DFT results

Within r2SCAN and r2SCAN+rVV10, InAsSe3 (space group No. 36) (remark: signs depend on the cell's orientation) is found to have a purely electronic Pockels coefficient r51 of -2.20 pm/V, a purely electronic Pockels coefficient r33 of 2.03 pm/V, a purely electronic Pockels coefficient r13 of -1.74 pm/V, a purely electronic Pockels coefficient r23 of 0.88 pm/V and a purely electronic Pockels coefficient r42 of 0.66 pm/V.

Within r2SCAN+rVV10, VMoSe4 (space group P-6m2) is found to have an in-plane (ab) electron effective mass of 0.84 m0.